- NiO7P2Sr in #14, Ni and Sr on each other's sites, charge: 0: r²SCAN+U E_f (close antisite pair) 2.37 eV
- V4P3 in Cmcm, P and V on each other's sites, charge: 0: r²SCAN E_f (close antisite pair) 4.91 eV
- LaNi2P2 in #139, La and Ni on each other's sites, charge: 0: r²SCAN (remark: ends as another defect, in which an exchanged atom lies far from the site that it was given) E_f (close antisite pair) 4.83 eV
- Mo4O15Y2 in #14, Mo and Y on each other's sites, charge: 0: r²SCAN E_f (close antisite pair) 4.65 eV
- CoPb3Zr5 in #193, Co and Pb on each other's sites, charge: 0: r²SCAN E_f (close antisite pair) 1.91 eV
- La2PdInO6 in P21/c, In and Pd on each other's sites, charge: 0: r²SCAN E_f (close antisite pair) -0.59 eV
- O12WY6 in #148, W and Y on each other's sites, charge: 0: r²SCAN E_f (close antisite pair) 2.01 eV
- CMgNi3 in #221, Mg and Ni on each other's sites, charge: 0: r²SCAN E_f (close antisite pair) 1.88 eV
- InO4P in #62, O and P on each other's sites, charge: 0: r²SCAN (remark: ends as another defect, in which an exchanged atom lies far from the site that it was given) E_f (close antisite pair) 11.80 eV
- brucite Mg(OH)2 in P-3m1, H and O on each other's sites, charge: 0: r²SCAN+rVV10 E_f (close antisite pair) 5.84 eV
- Cd3Te4Zn in #121, Cd and Zn on each other's sites, charge: 0: r²SCAN+rVV10 E_f (close antisite pair) 0.04 eV
- N4NbTi3 in #221, Nb and Ti on each other's sites, charge: 0: r²SCAN E_f (close antisite pair) -0.13 eV
- Mn5Ge2 in Ibam, Ge and Mn on each other's sites, charge: 0: r²SCAN E_f (close antisite pair) 1.97 eV
- NbS2Sn in #194, Nb and Sn on each other's sites, charge: 0: r²SCAN E_f (close antisite pair) 5.37 eV
- Ba2CuO3 in #71, Ba and Cu on each other's sites, charge: 0: r²SCAN (remark: ends as another defect, in which an exchanged atom lies far from the site that it was given) E_f (close antisite pair) 3.32 eV